Calculated properties

## Mg2FeRuAs2 (space group C2/m)
r2SCAN meta-GGA results
remark: metallic, and in good metals electrons carry most of the heat
bulk/shear modulus ratio: 2.26
longitudinal wave speed cL: 5.17 km s⁻¹
transverse elastic wave velocity vt: 2.73 km s⁻¹
Debye velocity: 3.05 km s⁻¹
Debye temperature (ΘD): 356 K
κph,min: 0.91 W/(m·K)

## YAg(111) on top of SmSI(0001)
r²SCAN+rVV10 with HSE06 band edges results
remark: this method failed a lab check: a barrier's change between two metals on one substrate; 4f levels left out
n-type Schottky barrier height: 0.33 eV
p-type Schottky barrier height: 2.85 eV